Simulation summary

1. AcHICl in R3m: r2SCAN+rVV10 per-axis rms displacement of Ac atoms from equilibrium at 0 K 0.034 Å, per-axis rms displacement of H atoms from equilibrium at 0 K 0.140 Å, per-axis rms displacement of I atoms from equilibrium at 0 K 0.044 Å, per-axis rms displacement of Cl atoms from equilibrium at 0 K 0.059 Å
2. Cs3TaS4 in Pnma: r2SCAN+rVV10 per-axis rms displacement of Cs atoms from equilibrium at 0 K 0.052 Å, per-axis rms displacement of Ta atoms from equilibrium at 0 K 0.038 Å, per-axis rms displacement of S atoms from equilibrium at 0 K 0.064 Å
3. HfTiSnO₆ in P4₂nm: r2SCAN per-axis rms displacement of Hf atoms from equilibrium at 0 K 0.029 Å, per-axis rms displacement of Ti atoms from equilibrium at 0 K 0.039 Å, per-axis rms displacement of Sn atoms from equilibrium at 0 K 0.030 Å, per-axis rms displacement of O atoms from equilibrium at 0 K 0.054 Å
4. Mg₂ScCr₃S₈ in R3̄m: r2SCAN per-axis rms displacement of Mg atoms from equilibrium at 0 K 0.056 Å, per-axis rms displacement of Sc atoms from equilibrium at 0 K 0.048 Å, per-axis rms displacement of Cr atoms from equilibrium at 0 K 0.042 Å, per-axis rms displacement of S atoms from equilibrium at 0 K 0.050 Å
5. Pb₂VO₂F₅ in P1̄: r2SCAN per-axis rms displacement of Pb atoms from equilibrium at 0 K 0.037 Å, per-axis rms displacement of V atoms from equilibrium at 0 K 0.043 Å, per-axis rms displacement of O atoms from equilibrium at 0 K 0.069 Å, per-axis rms displacement of F atoms from equilibrium at 0 K 0.068 Å
6. BiCu₃S₄ in Pmn2₁: r2SCAN per-axis rms displacement of Bi atoms from equilibrium at 0 K 0.041 Å, per-axis rms displacement of Cu atoms from equilibrium at 0 K 0.052 Å, per-axis rms displacement of S atoms from equilibrium at 0 K 0.057 Å
7. ScAg2 in I4/mmm: r2SCAN per-axis rms displacement of Sc atoms from equilibrium at 0 K 0.046 Å, per-axis rms displacement of Ag atoms from equilibrium at 0 K 0.041 Å
8. BaNi₂V₂O₈ in R3̄: r2SCAN+U per-axis rms displacement of Ba atoms from equilibrium at 0 K 0.041 Å, per-axis rms displacement of Ni atoms from equilibrium at 0 K 0.040 Å, per-axis rms displacement of V atoms from equilibrium at 0 K 0.037 Å, per-axis rms displacement of O atoms from equilibrium at 0 K 0.059 Å